We ran r2SCAN meta-GGA on PtSn$_4$ (Ccce) and found that its K$_0$ is 71 GPa. When CsCu(BF$_4$)$_2$ (R-3) is calculated with r2SCAN meta-GGA, the distance between the nearest boron and fluorine atoms is 1.40 Å, the distance between the nearest copper and fluorine atoms is 2.26 Å and the distance between the nearest cesium and fluorine atoms is 3.06 Å.